- rhombohedral SrNi3Zn6 in R3m, no. 160: r2SCAN resistivity–mean free path product along the worst axis 22.4 ×10⁻¹⁶ Ω m²